## CrOCl in Pmmn
DFT-LDA results
site-resolved spin magnetic moment of Cr: 2.23 μ_B